First-principles data

r²SCAN+rVV10 gives C26H22N6S8 [P-1] an energy above hull of 279 meV/atom, a cohesive energy of 4.84 eV/atom, a states at Fermi level of 0.05 per eV per atom, an unenhanced Sommerfeld coefficient of 6.8 mJ/(mol K²) and a density of 1.56 g/cm³. r2SCAN meta-GGA predicts that TiCu5Au6 [Immm] has an energy above hull of 45 meV/atom, a cohesive energy of 3.84 eV/atom, a states at Fermi level of 0.40 per eV per atom, an unenhanced Sommerfeld coefficient of 11.3 mJ/(mol K²), a density of 14.38 g/cm³ and a formation energy with spin-orbit coupling of -0.134 eV/atom. r2SCAN meta-GGA predicts that Ta6C5 [P3_112] has an energy above hull of 0.0 meV/atom, a cohesive energy of 8.52 eV/atom, a states at Fermi level of 0.25 per eV per atom, an unenhanced Sommerfeld coefficient of 6.5 mJ/(mol K²), a density of 14.43 g/cm³ and a formation energy with spin-orbit coupling of -0.713 eV/atom. r2SCAN meta-GGA gives CaCo2GeN [Cmcm] an energy above hull of 0.0 meV/atom, a cohesive energy of 4.55 eV/atom, a states at Fermi level of 0.32 per eV per atom, an unenhanced Sommerfeld coefficient of 3.80 mJ/(mol K²) and a density of 6.01 g/cm³. r²SCAN+rVV10 predicts that Au4Sb2Te3 [C2/m] has an energy above hull of 75 meV/atom, a cohesive energy of 3.17 eV/atom, a states at Fermi level of 0.45 per eV per atom, an unenhanced Sommerfeld coefficient of 9.54 mJ/(mol K²), a density of 10.85 g/cm³ and a formation energy with spin-orbit coupling of -0.019 eV/atom. r²SCAN+U gives Bi4Co6O19 [R3] an energy above hull of 135 meV/atom, a states at Fermi level of 0.21 per eV per atom, an unenhanced Sommerfeld coefficient of 13.9 mJ/(mol K²), a density of 7.92 g/cm³ and a formation energy with spin-orbit coupling of -0.921 eV/atom. r2SCAN meta-GGA gives hcp Hf [P63/mmc] an energy above hull of 0.0 meV/atom, a cohesive energy of 6.36 eV/atom, a states at Fermi level of 0.62 per eV per atom, an unenhanced Sommerfeld coefficient of 1.46 mJ/(mol K²) and a density of 13.26 g/cm³. As measured, it has a cohesive energy of 619.2 kJ/mol (atomisation enthalpy), a Sommerfeld coefficient of 2.2 mJ/(mol K²) (hcp) and a density of 13.28 g/cm³ (298 K, from structural data). r2SCAN meta-GGA predicts that MgZrCu [P-62m] has an energy above hull of 78 meV/atom, a cohesive energy of 3.82 eV/atom, a states at Fermi level of 0.78 per eV per atom, an unenhanced Sommerfeld coefficient of 5.49 mJ/(mol K²) and a density of 5.46 g/cm³. r²SCAN+rVV10 predicts that Sc3In3UTe8 [R-3m] has an energy above hull of 54 meV/atom, a cohesive energy of 4.08 eV/atom, a states at Fermi level of 0.24 per eV per atom, an unenhanced Sommerfeld coefficient of 8.5 mJ/(mol K²), a density of 6.03 g/cm³ and a formation energy with spin-orbit coupling of -0.964 eV/atom. r2SCAN meta-GGA predicts that ZrNb2Ga2 [P4/mbm] has an energy above hull of 51 meV/atom, a cohesive energy of 5.32 eV/atom, a states at Fermi level of 0.61 per eV per atom, an unenhanced Sommerfeld coefficient of 7.25 mJ/(mol K²) and a density of 7.84 g/cm³. r²SCAN+rVV10 gives GdYAsI2 [P3m1] an energy above hull of 0.0 meV/atom, a cohesive energy of 4.63 eV/atom, a states at Fermi level of 0.26 per eV per atom, an unenhanced Sommerfeld coefficient of 3.10 mJ/(mol K²), a density of 5.97 g/cm³ and a formation energy with spin-orbit coupling of -1.699 eV/atom. r2SCAN meta-GGA gives Sc6GeP2S3 [C2/m] an energy above hull of 7 meV/atom, a cohesive energy of 5.46 eV/atom, a states at Fermi level of 0.29 per eV per atom, an unenhanced Sommerfeld coefficient of 8.2 mJ/(mol K²) and a density of 3.71 g/cm³. r2SCAN meta-GGA predicts that Rb2Au2Pb [C2/c] has an energy above hull of 43 meV/atom, a cohesive energy of 2.54 eV/atom, a states at Fermi level of 0.21 per eV per atom, an unenhanced Sommerfeld coefficient of 2.50 mJ/(mol K²), a density of 7.70 g/cm³ and a formation energy with spin-orbit coupling of -0.288 eV/atom. r2SCAN meta-GGA predicts that Sc5Mg2Fe2 [Cmce] has an energy above hull of 107 meV/atom, a cohesive energy of 3.62 eV/atom, a states at Fermi level of 0.70 per eV per atom, an unenhanced Sommerfeld coefficient of 14.76 mJ/(mol K²) and a density of 3.27 g/cm³. r2SCAN meta-GGA predicts that Mg2Pd5SnSi2 [P4/mbm] has an energy above hull of 69 meV/atom, a cohesive energy of 4.24 eV/atom, a states at Fermi level of 0.30 per eV per atom, an unenhanced Sommerfeld coefficient of 7.1 mJ/(mol K²), a density of 7.69 g/cm³ and a formation energy with spin-orbit coupling of -0.582 eV/atom. r2SCAN meta-GGA predicts that TaVFe4 [F-43m] has an energy above hull of 100 meV/atom, a cohesive energy of 5.23 eV/atom, a states at Fermi level of 0.89 per eV per atom, an unenhanced Sommerfeld coefficient of 12.60 mJ/(mol K²), a density of 9.78 g/cm³ and a formation energy with spin-orbit coupling of -0.018 eV/atom. r²SCAN+rVV10 gives In3GaBi2 [Pmc21] an energy above hull of 97 meV/atom, a cohesive energy of 2.61 eV/atom, a states at Fermi level of 0.35 per eV per atom, an unenhanced Sommerfeld coefficient of 4.92 mJ/(mol K²), a density of 8.36 g/cm³ and a formation energy with spin-orbit coupling of 0.074 eV/atom. r2SCAN meta-GGA gives Ba3ScHf2O9 [P-3m1] an energy above hull of 32 meV/atom, a cohesive energy of 6.68 eV/atom, a states at Fermi level of 0.37 per eV per atom, an unenhanced Sommerfeld coefficient of 13.2 mJ/(mol K²), a density of 7.25 g/cm³ and a formation energy with spin-orbit coupling of -3.452 eV/atom. r2SCAN meta-GGA predicts that Ta3Pt2N [P4_132] has an energy above hull of 37 meV/atom, a cohesive energy of 7.56 eV/atom, a states at Fermi level of 0.55 per eV per atom, an unenhanced Sommerfeld coefficient of 7.68 mJ/(mol K²), a density of 18.26 g/cm³ and a formation energy with spin-orbit coupling of -0.891 eV/atom. r2SCAN meta-GGA predicts that Y6ON5 [C2/m] has an energy above hull of 0.0 meV/atom, a cohesive energy of 6.50 eV/atom, a states at Fermi level of 0.13 per eV per atom, an unenhanced Sommerfeld coefficient of 3.6 mJ/(mol K²) and a density of 5.92 g/cm³. r2SCAN meta-GGA predicts that MnPdRhSe4 [Cm] has an energy above hull of 85 meV/atom, a cohesive energy of 3.79 eV/atom, a states at Fermi level of 0.31 per eV per atom, an unenhanced Sommerfeld coefficient of 5.11 mJ/(mol K²) and a density of 6.90 g/cm³. r2SCAN meta-GGA predicts that V2FeRu [P4/mmm] has an energy above hull of 96 meV/atom, a cohesive energy of 5.27 eV/atom, a states at Fermi level of 1.01 per eV per atom, an unenhanced Sommerfeld coefficient of 9.48 mJ/(mol K²) and a density of 8.39 g/cm³. r2SCAN meta-GGA predicts that η-carbide W3Ni3C has an energy above hull of 75 meV/atom, a cohesive energy of 6.51 eV/atom, a states at Fermi level of 0.86 per eV per atom, an unenhanced Sommerfeld coefficient of 14.14 mJ/(mol K²), a density of 14.73 g/cm³ and a formation energy with spin-orbit coupling of -0.004 eV/atom. r2SCAN meta-GGA predicts that YSc3Au4 [R-3m] has an energy above hull of 24 meV/atom, a cohesive energy of 4.60 eV/atom, a states at Fermi level of 0.56 per eV per atom, an unenhanced Sommerfeld coefficient of 10.48 mJ/(mol K²), a density of 10.29 g/cm³ and a formation energy with spin-orbit coupling of -0.894 eV/atom.